DFT results

At the r²SCAN level, the (112) surface of tetragonal Ba-In compound BaIn₄ (#139) shows a r2SCAN-calculated energy of nondissociative adsorption of NH₃ of -0.67 eV.
According to r²SCAN, the (131) surface of ScIn2 (Cmmm) has a r2SCAN-calculated energy of nondissociative adsorption of NH₃ of -1.05 eV.